{"formula": "Y8Sn5Sb", "sg": "I-4", "case": "V_Y migration, path: the easiest that leads in all three directions", "xc": "r²SCAN on a learned potential's paths", "migration barrier in all three directions [eV]": 0.70}
{"formula": "hexagonal close-packed zirconium", "case": "V_Zr migration, path: the easiest that leads in all three directions", "xc": "r²SCAN on a learned potential's paths", "migration barrier in all three directions [eV]": 0.79}
{"formula": "CaCuIn2", "sg": "Cmcm", "case": "V_Ca migration, path: the easiest that leads in all three directions", "xc": "r²SCAN on a learned potential's paths", "migration barrier in all three directions [eV]": 3.28}
{"formula": "TbGa2", "sg": "P6/mmm", "case": "V_Ga migration, path: the easiest that leads in all three directions", "xc": "r²SCAN on a learned potential's paths", "migration barrier in all three directions [eV]": 1.55}